Computed values

At the r²SCAN+rVV10 level, monolayer SnS stacked on monolayer PtTe2 shows an interlayer binding energy of 20.40 meV/Å^2, an interlayer spacing of 3.388 Å and an interface dipole (ID) of -0.133 eV.
According to r²SCAN+rVV10, monolayer PtSeTe stacked on monolayer WS2 has an interlayer binding energy of 15.81 meV/Å^2, an interlayer spacing of 3.629 Å and an interface dipole (ID) of -0.08 eV.
According to r²SCAN+rVV10, monolayer PtSTe stacked on monolayer SnS has an interlayer binding energy of 18.42 meV/Å^2, an interlayer spacing of 3.528 Å and an interface dipole (ID) of 0.016 eV.
At the r²SCAN+rVV10 level, monolayer LaOBr stacked on monolayer GeI2 shows an interlayer binding energy of 9.80 meV/Å^2, an interlayer spacing of 3.64 Å and an interface dipole (ID) of -0.0209 eV.
At the r²SCAN+rVV10 level, monolayer InSe stacked on monolayer WTeS shows an interlayer binding energy of 14.66 meV/Å^2, an interlayer spacing of 3.349 Å and an interface dipole (ID) of -0.001 eV.
At the r²SCAN+rVV10 level, monolayer ZrSe2 stacked on monolayer Mo0.75W0.25S2 shows an interlayer binding energy of 15.6 meV/Å^2, an interlayer spacing of 3.41 Å and an interface dipole (ID) of 0.0289 eV.
According to r²SCAN+rVV10, monolayer PbFI stacked on monolayer HfSSe has an interlayer binding energy of 11.5 meV/Å^2, an interlayer spacing of 3.60 Å and an interface dipole (ID) of -0.142 eV.
According to r²SCAN+rVV10, Mo0.75W0.25Te2 on HfS2 (remark: unreliable, as it has next to no gap) has an interlayer binding energy of 15.7 meV/Å^2, an interlayer spacing of 3.61 Å and an interface dipole (ID) of -0.158 eV.
At the r²SCAN+rVV10 level, monolayer HfSSe stacked on monolayer SnS2 shows an interlayer binding energy of 13.06 meV/Å^2, an interlayer spacing of 3.445 Å and an interface dipole (ID) of 0.036 eV.
According to r²SCAN+rVV10, monolayer Mo0.75W0.25Se2 stacked on monolayer MoSTe has an interlayer binding energy of 18.04 meV/Å^2, an interlayer spacing of 3.741 Å and an interface dipole (ID) of 0.128 eV.
According to r²SCAN+rVV10, monolayer SnSe2 stacked on monolayer WSSe (remark: unreliable, as it has next to no gap) has an interlayer binding energy of 15.1 meV/Å^2, an interlayer spacing of 3.52 Å and an interface dipole (ID) of 0.0438 eV.
At the r²SCAN+rVV10 level, monolayer PtSeS stacked on monolayer MoTeSe shows an interlayer binding energy of 16.20 meV/Å^2, an interlayer spacing of 3.366 Å and an interface dipole (ID) of 0.093 eV.